We ran PBEsol on V4GaGe (space group P4/mmm) (+2% biaxial strain in the (001) plane, other dimensions held) and found that its lowest zone-center optical phonon frequency (negative if imaginary) is 128.1 cm-1.
We ran r²SCAN on CuO (space group P42/mmc) (on the lattice of AgO) and found that its lowest zone-center optical phonon frequency (negative if imaginary) is 114.1 cm-1.
We ran r2SCAN+D3(BJ) on GaPSe4 (space group P-42c) (at 1 GPa) and found that its lowest zone-center optical phonon frequency (negative if imaginary) is 51.00 cm-1.
When NbS2 (space group R-3m) is calculated with GFN1-xTB (tight binding), the lowest zone-center optical phonon frequency (negative if imaginary) is 155.8 cm-1.
We ran SevenNet-l3i5 (machine-learned potential) on Mg$_6$Pd$_4$ZnCdSi$_4$ (space group No. 8) and found that its lowest zone-center optical phonon frequency (negative if imaginary) is 52.81 cm-1.
We ran PBEsol on Au$_3$Ag$_2$ (space group No. 139) and found that its lowest zone-center optical phonon frequency (negative if imaginary) is 48.52 cm-1.
We ran r²SCAN on SrCaMgBiSb (space group No. 36) and found that its lowest zone-center optical phonon frequency (negative if imaginary) is 49.80 cm-1, its orientation-averaged phonon thermal conductivity at 300 K is 1.621 W m⁻¹ K⁻¹ and its κ$_l$,avg (300 K, no isotope scattering) is 1.640 W m⁻¹ K⁻¹.
We ran r²SCAN on Rb$_2$PI$_5$ (space group No. 107) and found that its lowest zone-center optical phonon frequency (negative if imaginary) is 10.32 cm-1.
We ran PBEsol on Cs$_2$SrPb$_2$Se$_2$S$_2$ (space group No. 12) and found that its lowest zone-center optical phonon frequency (negative if imaginary) is 25.89 cm-1, its average high-frequency dielectric constant is 6.007 and its direction-averaged n(0) is 2.451.
We ran r²SCAN on YRuIr (space group Imma) and found that its lowest zone-center optical phonon frequency (negative if imaginary) is 63.34 cm-1.
We ran LDA on KPbSb (space group P63mc) and found that its lowest zone-center optical phonon frequency (negative if imaginary) is 29.89 cm-1.
When RbCdClBr$_2$ (space group No. 11) (under biaxial strain of +0.75% in the (001) plane) is calculated with r²SCAN, the lowest zone-center optical phonon frequency (negative if imaginary) is 37.66 cm-1, the average high-frequency dielectric constant is 3.019 and the direction-averaged n(0) is 1.738.
When CaRuO4 (space group I41/a) (-1% biaxial strain in the (001) plane) is calculated with HSE06, the lowest zone-center optical phonon frequency (negative if imaginary) is 81.09 cm-1.
We ran r²SCAN on Pb2GeSn (space group P3m1) (-0.8% biaxial strain in the (0001) plane) and found that its lowest zone-center optical phonon frequency (negative if imaginary) is 20.07 cm-1.
We ran PET-OMat-S+D3(BJ) (machine-learned potential) on LiYCl$_4$ (space group No. 12) (+2% axial strain in the [010] direction) and found that its lowest zone-center optical phonon frequency (negative if imaginary) is 71.58 cm-1.
We ran PET-OMat-S (machine-learned potential) on V$_2$Mn$_3$ (space group No. 139) and found that its lowest zone-center optical phonon frequency (negative if imaginary) is 150.9 cm-1.
We ran r²SCAN on Ti$_3$Mo$_2$ (space group No. 166) and found that its lowest zone-center optical phonon frequency (negative if imaginary) is 148.8 cm-1.
When TaNbCo$_2$Si$_2$ (space group No. 115) (under biaxial strain of -0.75% in the (001) plane) is calculated with r²SCAN, the lowest zone-center optical phonon frequency (negative if imaginary) is 149.6 cm-1, the average high-frequency dielectric constant is 19.09 and the direction-averaged n(0) is 4.369.
When CaZnGe (space group No. 129) is calculated with PBEsol, the lowest zone-center optical phonon frequency (negative if imaginary) is 86.63 cm-1, the basal-plane resistivity due to electron-phonon scattering at 300 K is 38.99 micro-ohm cm, the ρ$_c$ (phonon-limited, 300 K) is 157.7 micro-ohm cm, the electron-phonon coupling constant λ is 0.284 and the mean free path of electrons at 300 K is 7.941 nm.
When MnP-type NiSi (space group No. 62) ((100) biaxial strain, ε$_∥$ = +2%, ε$_⊥$ = 0) is calculated with GFN1-xTB (tight binding) (remark: doubtful: it relaxed to a cell whose proportions differ from the given one's by over 8%), the lowest zone-center optical phonon frequency (negative if imaginary) is 56.86 cm-1.
When Hf$_2$WIn (space group No. 123) is calculated with PBEsol, the lowest zone-center optical phonon frequency (negative if imaginary) is 99.79 cm-1, the basal-plane resistivity due to electron-phonon scattering at 300 K is 24.49 micro-ohm cm, the ρ$_c$ (phonon-limited, 300 K) is 36.92 micro-ohm cm, the electron-phonon coupling constant λ is 0.414 and the mean free path of electrons at 300 K is 6.114 nm.
When C$_{18}$H$_{18}$Br$_2$N$_2$O$_2$ (space group No. 2) (2 GPa) is calculated with rVV10, the lowest zone-center optical phonon frequency (negative if imaginary) is 53.27 cm-1.
When GeSi$_5$C$_6$ (space group No. 157) is calculated with PBEsol, the lowest zone-center optical phonon frequency (negative if imaginary) is 220.2 cm-1, the orientation-averaged phonon thermal conductivity at 300 K is 222.0 W m⁻¹ K⁻¹, the in-plane (⊥ c) lattice thermal conductivity at 300 K is 220.2 W m⁻¹ K⁻¹, the lattice contribution to the c-axis thermal conductivity at 300 K is 225.7 W m⁻¹ K⁻¹ and the κ$_l$,avg (300 K, no isotope scattering) is 264.7 W m⁻¹ K⁻¹.
We ran HSE06 on ZnInGe (space group No. 129) and found that its lowest zone-center optical phonon frequency (negative if imaginary) is 23.08 cm-1.
We ran HSE06 on Cd$_4$MgZnSe$_5$Te (space group No. 8) (under biaxial strain of -2% in the (001) plane) and found that its lowest zone-center optical phonon frequency (negative if imaginary) is 34.59 cm-1.
When rutile VO$_2$ is calculated with PET-OMat-S (machine-learned potential) (remark: doubtful: it relaxed to a cell whose proportions differ from the given one's by over 8%), the lowest zone-center optical phonon frequency (negative if imaginary) is 170.1 cm-1.
We ran PBEsol on KLuTe$_2$ (space group No. 166) and found that its lowest zone-center optical phonon frequency (negative if imaginary) is 87.08 cm-1.
When NaKBr$_2$ (space group No. 225) is calculated with r²SCAN, the lowest zone-center optical phonon frequency (negative if imaginary) is 55.80 cm-1, the average high-frequency dielectric constant is 2.823, the direction-averaged n(0) is 1.680 and the linear birefringence (e-ray index minus o-ray index) is 0.000.
We ran PBEsol on IrAg$_6$ (space group No. 139) and found that its lowest zone-center optical phonon frequency (negative if imaginary) is 43.91 cm-1.
We ran HSE06 on SnSb (space group No. 160) (at the lattice parameters of BiSb) and found that its lowest zone-center optical phonon frequency (negative if imaginary) is 103.3 cm-1.
When MgCuIn (space group No. 216) is calculated with optPBE-vdW, the lowest zone-center optical phonon frequency (negative if imaginary) is 144.6 cm-1.
We ran PBEsol on BaSrCa2O2Te2 (space group P3m1) and found that its lowest zone-center optical phonon frequency (negative if imaginary) is 45.97 cm-1, its average high-frequency dielectric constant is 4.834, its direction-averaged n(0) is 2.199 and its linear birefringence (e-ray index minus o-ray index) is -0.043.